First-principles data

SrNiAuCd (space group R3m, #160), +1.5% isotropic strain within the (11-20) plane | PBEsol+DMFT | Sommerfeld coefficient 5.516 mJ/(mol K²)
HfNi2Ga (space group Fm-3m) | PBEsol+DMFT | Sommerfeld coefficient 8.016 mJ/(mol K²)
Co7Sn (space group Fm-3m, #225), +1.6% strain applied along the [110] axis | PBEsol+DMFT | Sommerfeld coefficient 82.48 mJ/(mol K²)
L12 TiPt3 (space group Pm-3m, #221) | PBEsol+DMFT | Sommerfeld coefficient 2.984 mJ/(mol K²)
CrHfWN3 (space group P3m1, #156) | PBEsol+DMFT | Sommerfeld coefficient 11.340 mJ/(mol K²)
Ti3Mn2Fe (space group P4/mmm, #123), -3% isotropic strain within the (001) plane | PBEsol+DMFT | Sommerfeld coefficient 12.768 mJ/(mol K²)
NiCo4 (space group I4/mmm, #139) | PBEsol+DMFT | Sommerfeld coefficient 65.45 mJ/(mol K²)
LiZrPdIn (space group P4/nmm, #129), fixed LiZrNiIn cell | PBEsol+DMFT | Sommerfeld coefficient 4.556 mJ/(mol K²)
Ti3NiS6 (space group R-3, #148) | PBEsol+DMFT | Sommerfeld coefficient 12.79 mJ/(mol K²) [expt.: Ni0.3333TiS2 (alloy): Sommerfeld coefficient = 10 mJ/(mol K²)]
CoS (space group P4/nmm, #129) | PBEsol+DMFT | Sommerfeld coefficient 9.062 mJ/(mol K²)
(110) ScZrNi2 surface (space group Fm-3m, #225), 4.5-Å-thick slab | PBEsol+DMFT | Sommerfeld coefficient 7.964 mJ/(mol K²)
Fe2C (space group I4/mcm, #140) | PBEsol+DMFT | Sommerfeld coefficient 35.16 mJ/(mol K²)
D022 TiAl3 (space group I4/mmm) | PBEsol+DMFT | Sommerfeld coefficient 4.492 mJ/(mol K²)
HfZrV2Se8 (space group P2/m, #10), at 1 GPa | PBEsol+DMFT | Sommerfeld coefficient 52.14 mJ/(mol K²)
WMoRhPt (space group Pmmm) | PBEsol+DMFT | Sommerfeld coefficient 7.708 mJ/(mol K²)
V5MnOs4 (space group P4/mmm, #123), fixed V5MnFe4 cell | PBEsol+DMFT | Sommerfeld coefficient 32.21 mJ/(mol K²)
NiCuAl3 (space group Imm2) | PBEsol+DMFT | Sommerfeld coefficient 3.450 mJ/(mol K²)
Nb2WReSe8 (space group Pmm2, #25) | PBEsol+DMFT | Sommerfeld coefficient 21.25 mJ/(mol K²)
SnTaMoS6 (space group P3m1, #156), at 3 GPa | PBEsol+DMFT | Sommerfeld coefficient 7.272 mJ/(mol K²)
MgIrRuCoC (space group Pmmm) | PBEsol+DMFT | Sommerfeld coefficient 13.855 mJ/(mol K²)
HfZrCo4 (space group F-43m, #216) | PBEsol+DMFT | Sommerfeld coefficient 27.582 mJ/(mol K²)
Zr4MoN5 (space group R-3m) | PBEsol+DMFT | Sommerfeld coefficient 12.21 mJ/(mol K²)
SrCa2Nb3O9 (space group P-3m1, #164) | PBEsol+DMFT | Sommerfeld coefficient 11.10 mJ/(mol K²)
W2Nb (space group Cmcm, #63) | PBEsol+DMFT | Sommerfeld coefficient 2.985 mJ/(mol K²)